DFT results

CsK₂InBr₄ (I4/mmm) | r2SCAN+rVV10 | volume of the unit cell 618.9 Å³ | number of atoms in the cell 16 | volume per atom 38.68 Å³
CuO (P42/mmc) | DFT-PBEsol | volume of the unit cell 42.84 Å³ | number of formula units Z 2 | volume per atom 10.71 Å³
ZrMoC₂ (P6₃/mmc) | DFT-r2SCAN | volume of the unit cell 91.44 Å³ | number of atoms in the cell 8
VNb₃CN₃ (P3m1) | vdW-DF2 | volume of the unit cell (8 atoms) 89.65 Å³
SbSe₃ (P4/mmm) | PBE+D3(BJ) | volume of the unit cell (4 atoms) 94.53 Å³
K₂GaInO₄ (P2/m) | MACE-MPA-0+D3(BJ) (machine-learned potential) | volume of the unit cell 108.0 Å³ | number of formula units Z 1
Y₄Hf₅N₁₀ (C2/m) | DFT-r2SCAN | volume of the unit cell (38 atoms) 510.7 Å³ | volume per atom 13.44 Å³
K2IrTlH6 (Fm-3m) | DFT-r2SCAN | volume of the unit cell (Z = 4) 562.8 Å³
Mg₂SiSe₄ (Pnma) | DFT-r2SCAN | volume of the unit cell (28 atoms) 656.3 Å³
CrSn2O6 (P-421m) | r2SCAN+U+rVV10 | volume of the unit cell 802.8 Å³ | number of atoms in the cell 72
Ag2GeSSe2 (Cmc21) | DFT-PBEsol | volume of the unit cell (24 atoms) 566.5 Å³
Na2MgZrSeS3 (Pm) | DFT-PBEsol | volume of the unit cell 164.1 Å³ | number of formula units Z 1 | volume per atom 20.51 Å³
Sr2BN2Cl (R-3m) | DFT-PBE | volume of the unit cell (hexagonal axes, Z = 3) 381.0 Å³ | volume per atom 21.17 Å³
Sc4As2Se3 (C2/m) | DFT-r2SCAN | volume of the unit cell (18 atoms) 419.5 Å³ | volume per atom 23.30 Å³
Ca2ThI6 (P3m1) | r2SCAN+rVV10 | volume of the unit cell 348.9 Å³ | number of formula units Z 1
ordered In₀.₇₅Ga₀.₂₅P₀.₇₅As₀.₂₅ (Amm2) | OFR2 | volume of the unit cell 394.7 Å³ | number of atoms in the cell 16 | volume per atom 24.67 Å³
RbHClF (Ima2) | DFT-r2SCAN | volume of the unit cell (16 atoms) 349.8 Å³
Sn₄As₃P (Pm3̄m) | DFT-PBE | volume of the unit cell 190.9 Å³ | number of formula units Z 1
HfTe (Pnma) | optB88-vdW | volume of the unit cell (Z = 4) 196.1 Å³ | volume per atom 24.51 Å³
MnTiP₂ (P3̄m1) | PET-OMat-S (machine-learned potential) | volume of the unit cell 58.06 Å³ | number of atoms in the cell 4
K2Mo3S13 (P31m) | vdW-DF3-opt2 | volume of the unit cell (Z = 1) 481.5 Å³
In₃AlAs₃Sb (Pm) | DFT-HSE06 | volume of the unit cell 228.5 Å³ | number of formula units Z 1
Rb₂MnO₃ (C2/c) | r2SCAN+U | volume of the unit cell (24 atoms) 418.8 Å³
SbAgSe₂ (R3̄m) | DFT-PBEsol | volume of the unit cell (hexagonal axes) 273.5 Å³ | number of formula units Z 3 | volume per atom 22.79 Å³